DFT results

When SrLaNiO4 (Cmcm) (T = 300 K) is calculated with r2SCAN+U, the cubic forces at classical thermal displacements percent of harmonic is 16, the four phonon percent of heat carrying phonons scattering is 11 and the tunnelling percent of conductivity is 15. When CsErZnSe3 (Cmcm) (at 300 K) is calculated with r2SCAN+rVV10, the cubic forces at classical thermal displacements percent of harmonic is 20, the four phonon percent of heat carrying phonons scattering is 13 and the tunnelling percent of conductivity is 5. When FeGaRuO6 (P-31c) (at 300 K) is calculated with r2SCAN+U, the cubic forces at classical thermal displacements percent of harmonic is 16, the four phonon percent of heat carrying phonons scattering is 4 and the tunnelling percent of conductivity is 7. When beta-K2Hg3Ge2S8 (T = 300 K) is calculated with r2SCAN+rVV10, the cubic forces at classical thermal displacements percent of harmonic is 20, the four phonon percent of heat carrying phonons scattering is 13 and the tunnelling percent of conductivity is 18. We ran r2SCAN+U+rVV10 on TiOBr (Pmmn) (T = 300 K) and found that its cubic forces at classical thermal displacements percent of harmonic is 17, its four phonon percent of heat carrying phonons scattering is 16 and its tunnelling percent of conductivity is 2. When La6Al2GeS14 (P3) (at 300 K) is calculated with DFT (r2SCAN), the cubic forces at classical thermal displacements percent of harmonic is 17, the four phonon percent of heat carrying phonons scattering is 6 and the tunnelling percent of conductivity is 13. When TiGeMoO6 (P-31c) (T = 600 K) is calculated with r2SCAN+U, the cubic forces at classical thermal displacements percent of harmonic is 18, the four phonon percent of heat carrying phonons scattering is 8 and the tunnelling percent of conductivity is 22. We ran r2SCAN+rVV10 on BaAsF (Cmcm) (T = 300 K) and found that its cubic forces at classical thermal displacements percent of harmonic is 26, its four phonon percent of heat carrying phonons scattering is 12 and its tunnelling percent of conductivity is 3.